Q: What does r2SCAN give for CGdOs₂P in Cmcm, orthorhombic?
A: The distance to the convex hull is 152 meV/atom, the cohesive energy is 6.82 eV/atom, the DOS at the Fermi level is 0.32 per eV per atom, the band-structure Sommerfeld coefficient γ_band is 3.75 mJ/(mol K²), the theoretical density is 12.92 g/cm³ and the formation energy per atom including spin-orbit coupling is -0.549 eV/atom.